DFT results

Formula, Space group, System, Method, Remark, Surface energy per unit area [J m⁻²]
niobium monoxide, Pm-3m, "(110) slab, d_slab = 3.9 Å", optB88-vdW, doubtful: it includes the strain energy of another functional's geometry, 2.87
Sn3Pd2PtY3, P-62m, "(10-10) slab, d_slab = 6.4 Å", r2SCAN+SOC, doubtful: it includes the strain energy of another functional's geometry, 1.34
TaMo5Te8, P31, (20-21) surface, DFT (r2SCAN), -, 0.38
Li7BiS2, I4/mmm, (103) surface, r2SCAN+rVV10, -, 0.47
Ta2Sc5B12, Immm, (114) slab, DFT (r2SCAN), -, 2.76
AcAsS, Pnma, (100) slab, DFT (r2SCAN), -, 0.53
SnHgAg2Se2S2, Fmm2, "(010) slab, terminated by half a layer of Ag2Se2 over HgSnS2", r2SCAN+rVV10, -, 0.50
Sr2Ge3O8, C2/m, "(31-1) surface, ending in O over O and Ge", DFT (r2SCAN), -, 0.61
AlCeSi2, P-3m1, (10-13) slab, DFT (r2SCAN), -, 0.93
Ca2Ge7O16, P-4b2, "(100) slab, terminated by O over O and Ge", DFT (r2SCAN), -, 1.41
ordered Ta0.8Nb0.2Re, Pm, (001) slab, DFT (r2SCAN), -, 3.25
Cu5O10As2, P-1, (001) slab, r2SCAN+U, -, 0.45
ordered Hg0.5Cd0.5Te, Pbam, (100) slab, r2SCAN+rVV10, perhaps lowered by a distortion, 0.28
LaMgNO, Pca21, "(100) slab, d_slab = 8.5 Å", DFT (PBEsol), -, 0.79
PtSbAs, Pca21, (100) slab, DFT (r2SCAN), -, 1.00
CaSbF6, R-3, "(10-10) slab, d_slab = 8.7 Å", hybrid DFT (HSE06), doubtful: it includes the strain energy of another functional's geometry, -0.05
MgB2O4, C2/c, (100) surface, DFT (r2SCAN), -, 0.51
Fe3Mn2Ge3, Cmcm, (110) slab, DFT (r2SCAN), -, 1.35
iron ditelluride, Pa-3, (110) slab, DFT (r2SCAN), -, 0.44
CrNb4Si3, I4/mcm, "(101) slab, d_slab = 6.6 Å", DFT (r2SCAN), doubtful, 2.24
Pd5Ni2Mg, P4/mmm, (100) slab, DFT (r2SCAN), -, 1.70
Zn2LaSrSi2, P-3m1, "(11-20) slab, d_slab = 10.5 Å", DFT (PBEsol), -, 1.29
SrSbSe2F, P4/nmm, "(111) slab, terminated by Sr over Se", r2SCAN+rVV10, -, 0.48
Pt2Sm5Sb, I4/mcm, (103) slab, DFT (r2SCAN), -, 1.00
Ca4Li2SiTe3, Pmmn, (101) slab, DFT (r2SCAN), -, 0.54
Ru6Al5P, Immm, "(001) surface, 18.8 Å film", DFT (PBEsol), -, 2.50
TaLiN2, I-42d, (101) slab, DFT (r2SCAN), may be polar, 1.92
TaCo2B2, I4/mmm, "(110) surface, no spin", DFT (r2SCAN), -, 3.40
GaIn2Sc2N5, C2/m, "(100) slab, d_slab = 9.2 Å", BLYP, doubtful: it includes the strain energy of another functional's geometry, 1.90
La4PSe3, Cmmm, "(110) surface, ending in half a plane of Se over 2 La", r2SCAN+rVV10, -, 1.28
AlCuV2, P21/m, "(001) slab, terminated by CuAl over 2 V", DFT (r2SCAN), -, 1.45
cobalt sulfarsenide, Pmn21, "(010) slab, terminated by S over Co", DFT (r2SCAN), -, 1.64